When Fe2Ba2OSe2Cl2 in #139 is calculated with GGA-PBEsol, the N(E) within ~0.2 eV of EF is 0.410 states/eV per atom, the spin polarization near EF is -69.30 %, the arithmetic mean of the Voigt and Reuss shear moduli is 17.56 GPa, the modulus of elasticity (Hill average) is 48.07 GPa, the second-order elastic constant C11 is 86.11 GPa and the second-order elastic constant C12 is 82.70 GPa.